First-principles data

With DFT-HSE06, we obtain for antifluorite K₂O a volume of the conventional unit cell of 261.7 Å³ and a number of formula units Z of 4. With DFT-HSE06, we obtain for orthorhombic TaNb₂MoW₁₂ (Fmmm) a cell volume (Z = 4) of 1030 Å³. Calculations on trigonal Y₈Ir (P3̄m1) with DFT-r2SCAN yield a cell volume V (Z = 1) of 289.7 Å³. With DFT (LDA), we obtain for rhombohedral Rb₂AuBr (R3̄m) a unit cell volume (hexagonal axes) of 448.9 Å³, a number of atoms in the cell of 12 and a volume per atom of 37.41 Å³. Calculations on TiNbPdZn (P4mm) with DFT-PBEsol yield a unit-cell volume of 61.68 Å³ and a number of formula units Z of 1. With r²SCAN+rVV10, we obtain for monoclinic AuInSe₂ (C2/m) a unit-cell volume of 213.8 Å³, a number of formula units Z of 2 and a volume per atom of 26.73 Å³. With r²SCAN+D3(BJ)-ATM, we obtain for triclinic C₂₂H₃₂Se₄ (P1̄) a volume of the conventional unit cell (Z = 1) of 548.6 Å³. Calculations on monoclinic Li₃MoO₄ (Pc) with r²SCAN+U yield a cell volume (Z = 2) of 147.0 Å³ and a volume per atom of 9.190 Å³. Calculations on monoclinic Ga₂Te₃ (P2₁/m) with vdW-DF yield a unit cell volume of 354.2 Å³ and a number of formula units Z of 2. Calculations on trigonal La₂O₂Se (P3̄m1) with DFT-r2SCAN yield a volume of the unit cell of 103.8 Å³ and a number of atoms in the cell of 5. With DFT-r2SCAN, we obtain for monoclinic Na₂BiSbO₄ (C2) a unit cell volume (Z = 2) of 247.2 Å³. With PET-OMat-S (machine-learned potential), we obtain for tetragonal Sc₃Ag₂Hg (P4/mmm) a unit cell volume of 125.2 Å³ and a number of atoms in the cell of 6. Calculations on hexagonal Zr₃Mo₃BP₂ (P6̄2m) with DFT-r2SCAN yield a unit cell volume (9 atoms) of 139.0 Å³. With DFT-PBEsol, we obtain for orthorhombic FeCo₁₀Ni (Pmm2) a cell volume V (Z = 1) of 125.4 Å³. With MS-B86bl, we obtain for tetragonal BaMnRhP₂ (I4̄m2) a conventional cell volume (Z = 2) of 192.1 Å³. With DFT-PBE, we obtain for ilmenite-type LiNbO₃ (R3̄) a unit-cell volume (hexagonal axes, 30 atoms) of 344.3 Å³. With DFT-r2SCAN, we obtain for cubic NbWMo₂ (Fm3̄m) a cell volume (16 atoms) of 258.7 Å³ and a volume per atom of 16.17 Å³. Calculations on orthorhombic ZrHfTiO (Immm) with vdW-DF2 yield a unit-cell volume (16 atoms) of 272.5 Å³ and a volume per atom of 17.03 Å³. Calculations on orthorhombic TiVSi₄ (Amm2) with DFT-PBE yield a unit-cell volume of 165.3 Å³ and a number of formula units Z of 2. Calculations on tetragonal CaAgF₄ (I4/mcm) with DFT-r2SCAN yield a cell volume (Z = 4) of 330.0 Å³. With DFT-r2SCAN, we obtain for tetragonal Cs₂AgHgF₆ (I4/mmm) a unit cell volume of 378.6 Å³ and a number of formula units Z of 2. Calculations on B2 NiAl with PET-OMat-S (machine-learned potential) yield a volume of the unit cell of 24.03 Å³ and a number of atoms in the cell of 2. Calculations on trigonal SrMg₂N₂ (P3̄m1) with DFT-r2SCAN yield a cell volume of 71.50 Å³, a number of atoms in the cell of 5 and a volume per atom of 14.30 Å³. With DFT-r2SCAN, we obtain for hexagonal LiZr₂S₃ (P6₃22) a volume of the conventional unit cell (24 atoms) of 416.2 Å³. With r²SCAN+rVV10, we obtain for trigonal Ti₈Al₄CN₃ (P3̄m1) a volume of the conventional unit cell (16 atoms) of 210.9 Å³. Calculations on tetragonal HfZr₂CN₂ (I4/mmm) with PET-OMAD-S (machine-learned potential) yield a volume of the conventional unit cell of 143.3 Å³, a number of atoms in the cell of 12 and a volume per atom of 11.95 Å³. With TM, we obtain for rhombohedral Zr₅Ga₂C₃ (R3̄m) a cell volume V (hexagonal axes, Z = 3) of 480.8 Å³ and a volume per atom of 16.03 Å³. Calculations on tetragonal WNi₃Zn₂ (P4/mmm) with r²SCAN-L yield a cell volume V (6 atoms) of 73.96 Å³. With GFN1-xTB (tight binding), we obtain for cubic Si₅Ge₃ (P4̄3m) a cell volume (8 atoms) of 182.7 Å³. With DFT-PBEsol, we obtain for Co8NiPd (P3m1) a cell volume V of 108.7 Å³ and a number of formula units Z of 1. Calculations on wurtzite BeO (P63mc) with MS1 yield a volume of the unit cell (4 atoms) of 27.56 Å³. With DFT-PBEsol, we obtain for monoclinic YAlN₂ (C2/m) a unit cell volume of 290.4 Å³ and a number of atoms in the cell of 24.